r²SCAN predicts that H₆OsTh (R3̄m) has a formation enthalpy of -0.5 eV per atom.
r²SCAN gives AlGa₂La (Amm2) a formation enthalpy of -0.6 eV per atom.
r2SCAN+rVV10 predicts that RhNb2O7 (C2/c) has a formation enthalpy of -2.3 eV per atom.
r²SCAN gives PtRh₃Sn₄ (Pm) a formation enthalpy of -0.5 eV per atom.
GGA-PBEsol gives O₄PtSn (Fdd2) a formation enthalpy of -1.2 eV per atom.
r2SCAN+D3(BJ) predicts that GeSe₄Sr₂ (P2₁/m) (remark: doubtful: it includes the strain energy of another functional's geometry) has a formation enthalpy of -1.5 eV per atom.
r²SCAN predicts that K2Ge2Si2O7 (P-3m1) has a formation enthalpy of -2.4 eV per atom.
r2SCAN+rVV10 predicts that In₆N₃OS₂ (C2/m) has a formation enthalpy of -0.3 eV per atom.
r²SCAN gives BiRu₂Sc₆ (Immm) a formation enthalpy of -0.5 eV per atom.
r²SCAN gives ScGeTaO6 (P42nm) a formation enthalpy of -2.9 eV per atom.
r²SCAN gives lithium orthoniobate (Pmn2₁) a formation enthalpy of -2.6 eV per atom.
r2SCAN+U gives F₆MoTl₂ (P3̄m1) a formation enthalpy of -2.5 eV per atom.
r²SCAN predicts that TaNiCoCu3 (R3m) has a formation enthalpy of 0.1 eV per atom.
r²SCAN gives KNaSn2F6 (R3) a formation enthalpy of -2.6 eV per atom.
r²SCAN gives Al₂NbO₅ (P2₁/c) a formation enthalpy of -3.1 eV per atom.
r²SCAN gives Bi₂CaO₉P₂ (Pnma) a formation enthalpy of -2.3 eV per atom.
r2SCAN+D3(BJ) predicts that Mo₃Se₇TaTe (P3m1) has a formation enthalpy of -0.7 eV per atom.
r²SCAN gives BaSeO3 (P21/m) a formation enthalpy of -2.1 eV per atom. Experimentally, it has a formation enthalpy of -1036.7 kJ/mol (powder, 298 K, solution calorimetry).
GGA-PBEsol gives YIrBi (P-62m) a formation enthalpy of -0.6 eV per atom.
GAM gives KLaSSe (R3m) (remark: doubtful: it includes the strain energy of another functional's geometry) a formation enthalpy of -1.6 eV per atom.
r²SCAN gives SrZn2As2 (I4/mmm) a formation enthalpy of -0.7 eV per atom.
r2SCAN+D3(BJ) gives Bi₂S₃Sb₂Te₃ (Pm) a formation enthalpy of -0.3 eV per atom.
r2SCAN+rVV10 gives BiFTe (R3m) a formation enthalpy of -1.2 eV per atom.
vdW-DF-C09 predicts that Cs6Au4BrCl (I4/mmm) has a formation enthalpy of -1.0 eV per atom.